| Compound | Space group | System | measured | Theory | Result |
|---|---|---|---|---|---|
| ScY2AlN4 | Cmmm | on the lattice of ScIn2AlN4 | - | PBEsol | lowest zone-center optical phonon frequency (negative if imaginary) -229.9 1/cm |
| ZnSiN2 | R-3m | - | ZnSiN2 (Pna21): refractive index = 2.18 (film, at 676.4 nm, in the basal plane, TM guided mode, assumed to be n_y) | PBEsol | lowest zone-center optical phonon frequency (negative if imaginary) 96.41 1/cm; ⟨ε∞⟩ 6.739; long-wavelength index of refraction (isotropic average) 2.596; extraordinary minus ordinary refractive index 0.160 |
| alpha-quartz silicon(IV) oxide | #154 | - | thermal conductivity = 7.7 W/(m K) (quartz), thermal conductivity = 6.82 W/(m K) (quartz, single crystal, in the basal plane, 273 K), thermal conductivity = 12 W/(m K) (quartz, along c, 323 K) | PET-OMat-S (machine-learned potential) | lowest zone-center optical phonon frequency (negative if imaginary) 120.4 1/cm; average κL at room temperature 5.615 W/m·K; lattice thermal conductivity κ⊥ (normal to c) at room temperature 4.445 W/m·K; c-axis κ_lat at room temperature 7.956 W/m·K; Tr(κL)/3 at room temperature with zero isotopic mass variance 5.628 W/m·K |
| MoTaW2 | P4/mmm | - | - | r2SCAN | lowest zone-center optical phonon frequency (negative if imaginary) 150.0 1/cm; ρab (phonon-limited, 300 K) 4.080 μΩ·cm; phonon contribution to the c-axis resistivity at room temperature 4.167 μΩ·cm; λ 0.169; mean free path of electrons at room temperature 27.68 nm |
| GaAl3N2As2 | #115 | - | - | PBEsol | lowest zone-center optical phonon frequency (negative if imaginary) 69.90 1/cm; average κL at room temperature 16.58 W/m·K; lattice thermal conductivity κ⊥ (normal to c) at room temperature 20.49 W/m·K; c-axis κ_lat at room temperature 8.757 W/m·K; Tr(κL)/3 at room temperature with zero isotopic mass variance 16.64 W/m·K |
| W2MoC3 | P-6m2 | - | - | SevenNet-0 (machine-learned potential) | lowest zone-center optical phonon frequency (negative if imaginary) 82.98 1/cm |
| MoTaC2 | #164 | - | - | PBEsol | lowest zone-center optical phonon frequency (negative if imaginary) 144.9 1/cm; ρab (phonon-limited, 300 K) 36.36 μΩ·cm; phonon contribution to the c-axis resistivity at room temperature 40.85 μΩ·cm; λ 0.922; mean free path of electrons at room temperature 2.634 nm |
| CaCP2 | #166 | - | - | LDA | lowest zone-center optical phonon frequency (negative if imaginary) 144.8 1/cm |
| AgCuAl2 | #187 | - | - | LDA | lowest zone-center optical phonon frequency (negative if imaginary) 74.40 1/cm |
| YAlN2 | #156 | at 1.5 GPa | - | PBEsol | lowest zone-center optical phonon frequency (negative if imaginary) 169.1 1/cm; average κL at room temperature 24.19 W/m·K; lattice thermal conductivity κ⊥ (normal to c) at room temperature 26.06 W/m·K; c-axis κ_lat at room temperature 20.46 W/m·K; Tr(κL)/3 at room temperature with zero isotopic mass variance 24.20 W/m·K |
| Li2CGe | #194 | - | - | PBEsol | lowest zone-center optical phonon frequency (negative if imaginary) 31.53 1/cm |
| CaHgGeSe3 | #174 | - | - | PBE | lowest zone-center optical phonon frequency (negative if imaginary) 30.47 1/cm |
| TaWAl6 | #123 | - | - | PBEsol | lowest zone-center optical phonon frequency (negative if imaginary) 104.6 1/cm |
| TaMo3 | #221 | - | - | PBEsol | lowest zone-center optical phonon frequency (negative if imaginary) 104.2 1/cm |
| AlB2P2As | #119 | - | - | WC | lowest zone-center optical phonon frequency (negative if imaginary) 143.3 1/cm |
| Pb2NH | R-3m | - | - | PET-OMAD-S (machine-learned potential) | lowest zone-center optical phonon frequency (negative if imaginary) -352.8 1/cm |
| RuIrAgCu | #156 | - | - | PET-MAD-S 1.6 (machine-learned potential) | lowest zone-center optical phonon frequency (negative if imaginary) 57.61 1/cm |
| rhombohedral copper scandium oxide | - | - | - | PBEsol | lowest zone-center optical phonon frequency (negative if imaginary) 133.8 1/cm; lattice thermal conductivity κ⊥ (normal to c) at room temperature 13.85 W/m·K |
| TlAl2P3 | #119 | - | - | PBE | lowest zone-center optical phonon frequency (negative if imaginary) 63.68 1/cm |
| Li5SbO5 | #12 | -1.5% uniaxial strain along [001] | - | PBEsol | lowest zone-center optical phonon frequency (negative if imaginary) 180.9 1/cm; ⟨ε∞⟩ 3.286; long-wavelength index of refraction (isotropic average) 1.813 |
| YGaN2 | #122 | - | - | PBEsol | lowest zone-center optical phonon frequency (negative if imaginary) 165.2 1/cm; ⟨ε∞⟩ 7.372; long-wavelength index of refraction (isotropic average) 2.715; extraordinary minus ordinary refractive index -0.220 |
| hcp yttrium | - | - | - | PBE | lowest zone-center optical phonon frequency (negative if imaginary) 87.39 1/cm |
| Mg2Ni3B | #166 | - | - | SevenNet-0 (machine-learned potential) | lowest zone-center optical phonon frequency (negative if imaginary) 42.60 1/cm |
| titanium dicarbide | #191 | on the lattice of TiB2 | - | PBEsol | lowest zone-center optical phonon frequency (negative if imaginary) -533.6 1/cm |